Crystal, Space group, Theory, Result
monoclinic YFe₃Ge₂, #12, r²SCAN, mean Bader charge on yttrium atoms 1.64 e; mean Bader charge on iron atoms 0.09 e; mean Bader charge on germanium atoms -0.96 e
monoclinic Pd₄Zn₅Al, #12, r²SCAN, mean Bader charge on palladium atoms -0.83 e; mean Bader charge on zinc atoms 0.32 e; mean Bader charge on aluminum atoms 1.73 e
monoclinic NaTl₂AcBr₆, #14, r²SCAN+rVV10, mean Bader charge on sodium atoms 0.88 e; mean Bader charge on thallium atoms 0.70 e; mean Bader charge on actinium atoms 2.16 e; mean Bader charge on bromine atoms -0.74 e
monoclinic Li₂MgRhO₄, #10, r²SCAN, mean Bader charge on lithium atoms 0.91 e; mean Bader charge on magnesium atoms 1.74 e; mean Bader charge on rhodium atoms 1.52 e; mean Bader charge on oxygen atoms -1.27 e
monoclinic K₄Sr₂SnP₄, #9, r²SCAN+rVV10, mean Bader charge on potassium atoms 0.74 e; mean Bader charge on strontium atoms 1.43 e; mean Bader charge on tin atoms 0.80 e; mean Bader charge on phosphorus atoms -1.65 e
FrEuZnTe3, Cmcm, r²SCAN+rVV10, mean Bader charge on francium atoms 0.79 e; mean Bader charge on europium atoms 1.53 e; mean Bader charge on zinc atoms 0.53 e; mean Bader charge on tellurium atoms -0.95 e
rhombohedral Mo₃C₂, #167, r²SCAN, mean Bader charge on molybdenum atoms 1.02 e; mean Bader charge on carbon atoms -1.53 e
orthorhombic Ti₆NiC₄, #63, r²SCAN, mean Bader charge on titanium atoms 1.59 e; mean Bader charge on nickel atoms -1.77 e; mean Bader charge on carbon atoms -1.94 e
orthorhombic Cu₈GaGe₂, #71, r²SCAN, mean Bader charge on copper atoms 0.01 e; mean Bader charge on gallium atoms 0.19 e; mean Bader charge on germanium atoms -0.14 e
orthorhombic MgZnSe₂, #62, r²SCAN+rVV10, mean Bader charge on magnesium atoms 1.65 e; mean Bader charge on zinc atoms 0.86 e; mean Bader charge on selenium atoms -1.26 e
orthorhombic Cs₂HPO₃, #62, r²SCAN, mean Bader charge on cesium atoms 0.88 e; mean Bader charge on hydrogen atoms -0.65 e; mean Bader charge on phosphorus atoms 3.64 e; mean Bader charge on oxygen atoms -1.59 e
monoclinic CaCo₃P₂, #12, r²SCAN, mean Bader charge on calcium atoms 1.37 e; mean Bader charge on cobalt atoms 0.06 e; mean Bader charge on phosphorus atoms -0.78 e
triclinic CsHfPS₅, #2, r²SCAN+rVV10, mean Bader charge on cesium atoms 0.83 e; mean Bader charge on hafnium atoms 2.22 e; mean Bader charge on phosphorus atoms 1.64 e; mean Bader charge on sulfur atoms -0.94 e
triclinic (VO)₃(AsO₄)₂·2H₂O, #2, r²SCAN+U, mean Bader charge on vanadium atoms 2.23 e; mean Bader charge on hydrogen atoms 0.64 e; mean Bader charge on arsenic atoms 2.87 e; mean Bader charge on oxygen atoms -1.15 e
tetragonal Pd₅InSe₂, #139, r²SCAN+rVV10, mean Bader charge on palladium atoms -0.12 e; mean Bader charge on indium atoms 0.85 e; mean Bader charge on selenium atoms -0.12 e
tetragonal TiTaRhIr, #119, r²SCAN, mean Bader charge on titanium atoms 1.45 e; mean Bader charge on tantalum atoms 1.28 e; mean Bader charge on rhodium atoms -1.04 e; mean Bader charge on iridium atoms -1.69 e
FeNb4S8, P63/mmc, r²SCAN, mean Bader charge on iron atoms 1.21 e; mean Bader charge on niobium atoms 1.60 e; mean Bader charge on sulfur atoms -0.95 e
tetragonal CaCoAgP, #129, r²SCAN, mean Bader charge on calcium atoms 1.40 e; mean Bader charge on cobalt atoms 0.06 e; mean Bader charge on silver atoms -0.45 e; mean Bader charge on phosphorus atoms -1.01 e
triclinic C₂₈H₂₈N₂Ni₂O₁₄, #2, r²SCAN+rVV10, mean Bader charge on nitrogen atoms -1.32 e; mean Bader charge on hydrogen atoms 0.24 e; mean Bader charge on nickel atoms 1.37 e; mean Bader charge on carbon atoms 0.38 e; mean Bader charge on oxygen atoms -1.25 e
trigonal Ba₃LaTa₂O₉, #164, r²SCAN, mean Bader charge on barium atoms 1.57 e; mean Bader charge on lanthanum atoms 2.03 e; mean Bader charge on tantalum atoms 2.83 e; mean Bader charge on oxygen atoms -1.38 e
tetragonal La₅InAl₄, #123, r²SCAN, mean Bader charge on lanthanum atoms 1.12 e; mean Bader charge on indium atoms -1.11 e; mean Bader charge on aluminum atoms -1.12 e
olivine-type LiMnAsO₄, -, r²SCAN+U, mean Bader charge on lithium atoms 0.91 e; mean Bader charge on manganese atoms 1.59 e; mean Bader charge on arsenic atoms 2.77 e; mean Bader charge on oxygen atoms -1.32 e
EuMoO4, I41/a, r²SCAN, mean Bader charge on europium atoms 1.83 e; mean Bader charge on molybdenum atoms 2.68 e; mean Bader charge on oxygen atoms -1.13 e
AgF2, Pbcn, r²SCAN+rVV10, mean Bader charge on silver atoms 1.27 e; mean Bader charge on fluorine atoms -0.63 e